First-principles data

According to HISS+SOC, Au₆In [P4/mmm] has a conventional cell volume of 133.8 Å³, a number of atoms in the cell of 7 and a volume per atom of 19.12 Å³.
According to r2SCAN+rVV10, KTlCl₄ [I4₁/a] has a volume of the unit cell (24 atoms) of 706.8 Å³ and a volume per atom of 29.45 Å³.
At the r2SCAN+rVV10 level, MgPdBi₂ [I4/mmm] shows a cell volume V (16 atoms) of 381.6 Å³.
At the MACE-MPA-0 (machine-learned potential) level, VCrMnGe [F-43m] shows a cell volume (16 atoms) of 197.2 Å³.
At the DFT-r2SCAN level, TiSiC₂ [P3m1] shows a cell volume of 187.3 Å³ and a number of atoms in the cell of 16.
At the SevenNet-l3i5 (machine-learned potential) level, GaAlO₃ [Cm] shows a volume of the unit cell (Z = 4) of 206.1 Å³.
According to rSCAN, GaAl₂P₃ [P3m1] has a unit cell volume (Z = 1) of 123.0 Å³.
According to PET-OMat-S (machine-learned potential), CoRhPt2Cu2 [Pmm2] has a volume of the conventional unit cell of 81.06 Å³ and a number of formula units Z of 1.
According to PET-OMAD-S (machine-learned potential), In₂GaSc₃N₆ [P31m] has a cell volume (Z = 1) of 168.3 Å³.
At the DFT-r2SCAN level, Ba3Al2Ge2 [Immm] shows a cell volume V (14 atoms) of 449.5 Å³ and a volume per atom of 32.11 Å³.
At the r2SCAN+rVV10 level, CsYP4O12 [C2/c] shows a unit-cell volume (Z = 4) of 969.1 Å³.
According to r2SCAN+rVV10, PdPt₂Sn₃S₃ [Pca2₁] has a unit-cell volume (Z = 4) of 694.1 Å³ and a volume per atom of 19.28 Å³.
At the MACE-MPA-0 (machine-learned potential) level, Pb2Ta2O7 [C2/m] (remark: doubtful: it relaxed to a cell whose proportions differ from the given one's by over 8%) shows a unit-cell volume (22 atoms) of 417.4 Å³.
At the r2SCAN+rVV10 level, CrRuTe₃ [P2/c] shows a conventional cell volume of 457.8 Å³, a number of formula units Z of 4 and a volume per atom of 22.89 Å³.
At the PET-OMat (a learned potential that was trained on PBE), at its own relaxed structure and not DFT's level, A15 V₃Sn [Pm-3n] shows a unit-cell volume of 122.2 Å³ and a number of formula units Z of 2.
At the DFT-r2SCAN level, LuTaN₂O [Fmmm] shows a volume of the conventional unit cell (40 atoms) of 482.2 Å³ and a volume per atom of 12.05 Å³.
At the WC level, Mg₃GeO [Pm-3m] shows a unit cell volume (5 atoms) of 75.13 Å³ and a volume per atom of 15.03 Å³.
At the r2SCAN+D3(BJ) level, GaScO₃ [R3c] shows a conventional cell volume (hexagonal axes, 30 atoms) of 315.1 Å³.
According to DFT-r2SCAN, MoNi3 [Pmmn] has a unit cell volume (8 atoms) of 92.32 Å³ and a volume per atom of 11.54 Å³.
According to DFT-r2SCAN, Ba₄ZnIr₃O₁₂ [R-3m] has a unit cell volume (hexagonal axes, Z = 3) of 834.6 Å³.
According to DFT-r2SCAN, CsLiCl₂ [P4/nmm] has a cell volume V of 228.2 Å³ and a number of formula units Z of 2.
According to r2SCAN+rVV10, Cd₃Se₂S [P3m1] has a volume of the conventional unit cell of 163.4 Å³ and a number of formula units Z of 1.
According to DFT-r2SCAN, RbLi3(O2)2 [C2/m] has a unit cell volume of 250.2 Å³, a number of formula units Z of 2 and a volume per atom of 15.64 Å³.
According to DFT-r2SCAN, Sc2NS [P63/mmc] has a unit cell volume of 114.8 Å³ and a number of atoms in the cell of 8.
At the SevenNet-l3i5 (machine-learned potential) level, Ce2CuAgO2S2 [P21/m] shows a unit cell volume of 275.7 Å³ and a number of formula units Z of 2.
At the r2SCAN+rVV10 level, Mg₂IrSn [P4₂/mnm] shows a cell volume of 340.8 Å³ and a number of formula units Z of 4.
At the DFT-r2SCAN level, CuBiTiS₄ [Imma] shows a conventional cell volume (28 atoms) of 583.9 Å³.
According to DFT-r2SCAN, Ni2Cu3 [P-3m1] has a unit-cell volume of 54.85 Å³ and a number of formula units Z of 1.
According to HSEsol, chalcopyrite lithium gallium ditelluride has a unit cell volume (Z = 4) of 465.0 Å³.
According to MACE-MPA-0+D3(BJ) (machine-learned potential), MgZnSi₂O₆ [C2/c] has a unit cell volume (40 atoms) of 443.0 Å³.
According to PBE+U, tin(IV) oxide (SnO₂) [P4₂/nmc] has a unit cell volume of 71.43 Å³, a number of formula units Z of 2 and a volume per atom of 11.91 Å³.
At the r2SCAN+rVV10 level, BiSbTeSe₂ [R3m] shows a unit cell volume (hexagonal axes) of 449.7 Å³ and a number of formula units Z of 3.